DFT results

HfZrO4 in Pc, Sr on Hf's site next to Sr on Hf's site, an ordered alloy
functional: r2SCAN meta-GGA
remark: Sr_Hf–Sr_Hf(-4) can rearrange into a lower defect
metastable (3-/4-) thermodynamic transition level above the valence band edge: 0.88 eV

Rb₃Ge₂Cl₇ in No. 139
functional: r2SCAN+rVV10
barycentre of the filled part of the Cl 3p band referenced to the valence band edge Ev: -3.87 eV

LaCuO₃(011̄2)/t-HfO₂(001)
functional: r2SCAN+rVV10
remark: this method failed a lab check: work of separation
work of separation (WoS): 1.84 J m-2

Na₂TiOS₂ in No. 14
functional: r2SCAN meta-GGA
shear modulus μ: 17.5 GPa
Young's modulus E: 44.2 GPa
negative ratio of transverse to axial strain: 0.27
ρ_calc: 2.35 g/cc
bulk modulus: 30.6 GPa
universal anisotropy factor AU: 0.39

Ga2BiSb in I-42d
functional: r2SCAN+rVV10
formation energy: -0.10 eV per atom

Tl₂CuI₂F₂ in No. 2
functional: r2SCAN+U+rVV10
main component Vzz of the EFG tensor at I: 26.2 ×10²¹ V/m²
iodine electric field gradient (EFG) asymmetry parameter: 0.29
size of the I NMR quadrupolar coupling CQ: 435 MHz
I NQR frequency ν_NQR (highest line): 128 MHz
main component Vzz of the EFG tensor at F: 10.0 ×10²¹ V/m²
fluorine electric field gradient (EFG) asymmetry parameter: 0.22

spinel Y₂CdSe₄ in No. 227
functional: r2SCAN+rVV10
high-frequency edge of the phonon DOS: 246 cm-1
ωLO,max at Γ: 246 cm-1
phonon band center: 133 cm-1
Debye temperature from the mean lattice vibrational frequency: 256 K
largest gap in the vibrational density of states (VDOS): 0 cm-1
vibrational zero-point energy: 24.8 meV per atom

TaPNCl₇ in No. 14
functional: r2SCAN+rVV10
energy above the convex hull: 43 meV per atom
cohesive energy per atom: 3.85 eV per atom
ρ_calc: 3.12 g/cc
formation enthalpy with spin-orbit coupling: -1.260 eV per atom

RuCo₂Al₃ in No. 123
functional: PBEsol+DMFT
largest local d moment surviving at long times in the paramagnet: 0.122 μB
largest instantaneous d-electron local moment: 1.362 μB
quasiparticle mass renormalisation: 1.296

Mg₃RuIr₂Sn₃ in No. 189
functional: r2SCAN meta-GGA
formation energy: -0.32 eV per atom

β-Ca₃N₂, Si replacing N, under the most favorable growth conditions for the defect
functional: r2SCAN with HSE06 band edges
formation energy E_f of the defect with charge +3 for a Fermi level at the top of the valence band: 3.90 eV
formation energy E_f of the defect with charge +2 for a Fermi level at the top of the valence band: 4.42 eV
formation energy E_f of the defect with charge 0 for a Fermi level at the top of the valence band: 5.48 eV
formation energy E_f of the defect with charge -1 for a Fermi level at the top of the valence band: 6.67 eV

Cs₄Sb₂S₅ in No. 8
functional: r2SCAN+rVV10
effective mass of holes at 5° to the bc-plane normal: 2.3 mₑ
b-axis hole effective mass: 4.2 mₑ
effective hole mass along a direction tilted 5° from the c axis: 6.4 mₑ